We ran r2SCAN+rVV10 on tetragonal Rb₄TlBr₆ (P4/mnc, #128) and found that its reflectivity at 450 nm is 7 %, its reflectivity at 550 nm is 11 %, its reflectivity at 633 nm is 24 % and its reflectivity at 650 nm is 24 %.